Formula	Space group	Method	Volume of the unit cell (hexagonal axes, 42 atoms) [Å³]
K4LiBi2	R-3m	DFT (PBE)	1707